NiPt2Ta (P21) by DFT-r2SCAN → density 18.01 g/cm³, cohesive energy 6.64 eV/atom, states at Fermi level 0.40 per eV per atom
GdTcB4 (Cmmm) by DFT-r2SCAN → density 7.91 g/cm³, cohesive energy 6.49 eV/atom, states at Fermi level 0.21 per eV per atom